Calculated properties

Li-exchanged natrolite (Li2Al2Si3O10·2H2O) by DFT-r2SCAN => Fröhlich polaron constant α of conduction electrons 3.13, electron polaron binding energy Ep 216 meV, electron polaron effective mass 1.0 mₑ, ⟨ħω_LO⟩ 66 meV
calcium lanthanum sulfide [I-42d] by DFT-r2SCAN => Fröhlich polaron constant α of conduction electrons 1.71, electron polaron binding energy Ep 63 meV, electron polaron effective mass 0.98 mₑ, hole Fröhlich coupling constant 1.96, binding energy of the hole polaron 72 meV, m* (hole polaron) 1.3 mₑ
Sr3HoRhO6 [R-3c] by DFT-r2SCAN => Fröhlich polaron constant α of conduction electrons 5.62, ⟨ħω_LO⟩ 52 meV
antimony selenide [C2/m] by r2SCAN+rVV10 and r2SCAN => Fröhlich polaron constant α of conduction electrons 0.473, electron polaron binding energy Ep 8.6 meV, electron polaron effective mass 0.18 mₑ, ⟨ħω_LO⟩ 18 meV
strontium metasilicate [P212121] by DFT-r2SCAN => Fröhlich polaron constant α of conduction electrons 3.22, electron polaron binding energy Ep 157 meV, electron polaron effective mass 0.89 mₑ, ⟨ħω_LO⟩ 47 meV
La2WO6 [Pmn21] by DFT-r2SCAN => Fröhlich polaron constant α of conduction electrons 3.63, electron polaron binding energy Ep 241 meV, ⟨ħω_LO⟩ 63 meV
ZnSeO4·H2O [C2/c] by DFT-r2SCAN => Fröhlich polaron constant α of conduction electrons 2.43, electron polaron binding energy Ep 136 meV, electron polaron effective mass 0.77 mₑ, hole Fröhlich coupling constant 6.80, ⟨ħω_LO⟩ 54 meV
H7 Na3 Ru1 [P42/mnm] by DFT-r2SCAN => Fröhlich polaron constant α of conduction electrons 3.52, electron polaron binding energy Ep 153 meV, electron polaron effective mass 1.7 mₑ, ⟨ħω_LO⟩ 42 meV